DFT results

With DFT-r2SCAN, we obtain for PdIrSi (P$\bar{6}$2m, #189) a volume of the conventional unit cell (9 atoms) of 127.3 Å³ and a volume per atom of 14.15 Å³.
With DFT-r2SCAN, we obtain for PaSbAs (P4/nmm, #129) a volume of the conventional unit cell of 149.3 Å³ and a number of formula units Z of 2.
Calculations on MnFeIr (Cmcm) with DFT-r2SCAN yield a volume of the conventional unit cell of 160.8 Å³ and a number of atoms in the cell of 12.
With DFT-PBE, we obtain for cuprous telluride (F$\bar{4}$3m, #216) a volume of the conventional unit cell of 223.5 Å³, a number of atoms in the cell of 12 and a volume per atom of 18.62 Å³.